We ran AMSET without the carriers' screening of phonons (r2SCAN's bands fitted to HSE06's, with spin-orbit coupling) on Zn$_{5}$Se$_{4}$S (space group No. 82) (temperature: 900, bands: hse06, carriers: holes, doping: 19) and found that its p-type carrier mobility at 900 K computed with AMSET is 8 cm² V⁻¹ s⁻¹, its hole mobility μ$_{h}$ at 900 K along the second-highest-mobility axis (AMSET) is 8 cm² V⁻¹ s⁻¹, its Fröhlich scattering fraction for holes in the impurity-free crystal at 900 K is 96 %, its inverse hole lifetime due to polar phonons in the impurity-free crystal at 900 K is 246.8 per ps, its hole mobility at p = 10¹⁹ cm⁻³ and 900 K (AMSET) is 7 cm² V⁻¹ s⁻¹ and its p-type conductivity at p = 10¹⁹ cm⁻³ and 900 K (AMSET) is 12 S/cm.